Simulation summary

Within r2SCAN meta-GGA, CsNiF3 (cesium nickel fluoride) (Pm-3m, #221) is found to have a conventional cell volume (Z = 1) of 72.83 Å³ and a volume per atom of 14.57 Å³.
alpha-ZrSi (Pnma) was studied in DFT (PBEsol), where its volume of the unit cell (8 atoms) equals 138.2 Å³.
Within MACE-MPA-0 (machine-learned potential), Cr1 Hf1 Si1 (Pnma, #62) (remark: doubtful: it relaxed to a cell whose proportions differ from the given one's by over 8%) is found to have a cell volume of 183.8 Å³ and a number of atoms in the cell of 12.
BaAl2B2O7 (Cmcm) was studied in SevenNet-l3i5 (machine-learned potential), where its cell volume (48 atoms) equals 593.2 Å³.
KTaO3 (Fd-3m) was studied in MACE-MPA-0 (machine-learned potential), where its volume of the conventional unit cell equals 1213 Å³ and its number of formula units Z equals 16.
Within r2SCAN+D3(BJ), C6H12Te2 (P-1) is found to have a unit cell volume of 452.6 Å³ and a number of atoms in the cell of 40.
Within r2SCAN meta-GGA, Fe2 Mn1 Ni1 (I4/mmm, #139) (remark: doubtful: it relaxed to a cell whose proportions differ from the given one's by over 8%) is found to have a unit cell volume of 96.83 Å³, a number of atoms in the cell of 8 and a volume per atom of 12.10 Å³.
Ge1 Si1 (P3m1, #156) was studied in PET-OMAD-S (machine-learned potential), where its cell volume equals 127.3 Å³ and its number of formula units Z equals 3.
Within WC, ScIn2AlO6 (R3) is found to have a cell volume V (hexagonal axes, 30 atoms) of 343.7 Å³.
AlSb (aluminum antimonide) (I-4m2, #119) was studied in DFT-LDA, where its unit cell volume (Z = 2) equals 89.75 Å³.
Cd1 Si2 Y6 (Immm, #71) was studied in r2SCAN meta-GGA, where its unit cell volume (Z = 4) equals 957.6 Å³.
Within r2SCAN meta-GGA, Au3 Nb2 (I4/mmm, #139) is found to have a cell volume V of 177.8 Å³ and a number of atoms in the cell of 10.
Within r2SCAN+rVV10, Cd1 Ge2 Na2 Se6 (Cc, #9) is found to have a unit cell volume of 1194 Å³ and a number of formula units Z of 4.
Within r2SCAN meta-GGA, Fe1 P1 Pd2 Zn1 (P4/nmm, #129) is found to have a volume of the conventional unit cell of 140.3 Å³, a number of formula units Z of 2 and a volume per atom of 14.03 Å³.
Nb2 S5 (I4/mmm, #139) was studied in DFT (PBE), where its cell volume V (Z = 2) equals 483.3 Å³.
Ir1 Ru1 (P4/mmm, #123) was studied in DFT (PBE), where its conventional cell volume (Z = 1) equals 28.27 Å³.
Sb1 Sr2 (I4/mmm, #139) was studied in r2SCAN+rVV10, where its unit-cell volume equals 445.1 Å³, its number of formula units Z equals 4 and its volume per atom equals 37.09 Å³.
Co1 Fe3 Mn1 (Cm, #8) was studied in MACE-MPA-0 (machine-learned potential), where its cell volume V equals 115.6 Å³, its number of formula units Z equals 2 and its volume per atom equals 11.56 Å³.
Hg2 Nb2 O7 (Fd-3m, #227) was studied in r2SCAN+rVV10, where its volume of the unit cell (88 atoms) equals 1141 Å³ and its volume per atom equals 12.97 Å³.
Within DFT (PBE), Sb1 Se5 Ta1 (Cmcm, #63) is found to have a volume of the unit cell (28 atoms) of 1336 Å³.
HfWCN (P3m1) was studied in PET-OMat-S (machine-learned potential), where its volume of the conventional unit cell equals 45.20 Å³ and its number of atoms in the cell equals 4.
Within DFT (PBEsol), C1 La2 Rh1 (Immm, #71) is found to have a volume of the unit cell of 202.7 Å³ and a number of atoms in the cell of 8.
Ba1 F1 Na1 S1 (P4/nmm, #129) was studied in PBEsol+D3(BJ), where its conventional cell volume (8 atoms) equals 170.5 Å³ and its volume per atom equals 21.31 Å³.
Within r2SCAN meta-GGA, Ga2 Hf3 Ta1 (Fmm2, #42) is found to have a unit cell volume of 449.8 Å³ and a number of atoms in the cell of 24.
Within DFT (PBEsol), Ga3 Ru2 (I4/mmm, #139) is found to have a cell volume V (10 atoms) of 136.6 Å³ and a volume per atom of 13.66 Å³.
Within DFT (PBEsol), BiAlO3 (R3) is found to have a conventional cell volume (hexagonal axes) of 364.6 Å³, a number of atoms in the cell of 30 and a volume per atom of 12.15 Å³.
Within DFT (PBEsol), ZrNbNi6 (P-6m2) is found to have a unit cell volume of 97.92 Å³ and a number of atoms in the cell of 8.
RuNi3Cu3 (I4mm) was studied in MACE-MPA-0 (machine-learned potential), where its volume of the unit cell equals 166.3 Å³ and its number of formula units Z equals 2.
Bi1 Sc2 Te1 (R-3m, #166) was studied in DFT-LDA, where its cell volume (hexagonal axes) equals 295.3 Å³, its number of formula units Z equals 3 and its volume per atom equals 24.61 Å³.
Ir1 Mg1 P1 (Pnma, #62) was studied in DFT (PBEsol), where its unit-cell volume equals 176.6 Å³ and its number of formula units Z equals 4.
Ag2 Be1 Ge1 Te4 (I-4, #82) was studied in r2SCAN+rVV10, where its conventional cell volume (Z = 2) equals 451.4 Å³.
K3 Na1 Se8 Sn3 (P4/nbm, #125) was studied in vdW-DF3-opt2, where its volume of the unit cell (Z = 2) equals 895.8 Å³.